Computed values

Q: What does DFT-r2SCAN give for NiAs-type IrSb?
A: The Drude plasma energy is 6.7 eV, the root mean square electron velocity on the Fermi surface is 0.87 ×10⁶ m/s, the spin-summed density of states at the Fermi energy is 0.44 per eV per atom, the λ is 0.89, the transport electron-phonon coupling constant is 0.90 and the median phonon energy weighted by α_tr²F(ω)/ω is 6.9 meV.

Q: What does DFT-r2SCAN give for AlCu5 in C2/m?
A: The hyperbolic spectral bandwidth Δ(ħω) is 0.00 eV and the mean imaginary part of the interband dielectric function from 800 to 2500 nm is 14.

Task: estimate the DFT-r2SCAN result for an YB2 contact on InP(110).
Answer: interface energy per unit area 0.18 J/m^2

Q: What does DFT-r2SCAN give for Cu2Nb3Se6 in Cmc21?
A: The ⟨V_Bader⟩(Cu) is 14.4 Å^3, the ⟨V_Bader⟩(Nb) is 14.6 Å^3 and the ⟨V_Bader⟩(Se) is 24.5 Å^3.